Simulation summary

crystal  symmetry  method  result
AlGa  C2/m, monoclinic  DFT-r2SCAN  volume-specific absorption cross-section σ_abs/V of a small sphere in H₂O (400–700 nm) 1.7 μm²/μm³; volume-specific absorption cross-section σ_abs/V of a small sphere in H₂O (700–1350 nm) 0.54 μm²/μm³
Fe₂MnCr  F4̄3m, cubic  DFT-r2SCAN  reflectance (λ = 450 nm) 57 %; reflectance (λ = 550 nm) 54 %; reflectance (λ = 633 nm) 62 %; reflectance (λ = 650 nm) 62 %